Calculated properties

According to r2SCAN, the (10-10) surface plane of trigonal Rb2NbF6 (P-3m1) (top layer RbF, then 2 F) has an outward displacement of the outermost F atoms relative to the slab centre of -0.03 angstrom and an outward displacement of the outermost Rb atoms relative to the slab centre of -0.26 angstrom.
According to r2SCAN, the (100) surface plane of FeSi-type ZrSb (top layer ZrSb, then ZrSb) has an outward displacement of the outermost Sb atoms relative to the slab centre of 0.28 angstrom and an outward displacement of the outermost Zr atoms relative to the slab centre of -0.23 angstrom.
According to r2SCAN, the (001) surface plane of orthorhombic TmNiGe2 (Cmcm) (top layer TmNiGe2, then TmNiGe2) has an outward displacement of the outermost Tm atoms relative to the slab centre of -0.21 angstrom, an outward displacement of the outermost Ni atoms relative to the slab centre of -0.06 angstrom and an outward displacement of the outermost Ge atoms relative to the slab centre of 0.12 angstrom.
At the r2SCAN level, the (103) surface plane of tetragonal LaCu2Si2 (I4/mmm) (top layer Cu, then Si) shows an outward displacement of the outermost Cu atoms relative to the slab centre of -0.37 angstrom.